Ca$_3$SiO [Imma, orthorhombic] (-1% biaxial strain in the (001) plane) was studied in HSE06, where its longest Ca–X distance (X = first-shell neighbor) equals 2.354 Å and its lattice strain Δd/d$_0$ of the (001) planes equals 0.481 %.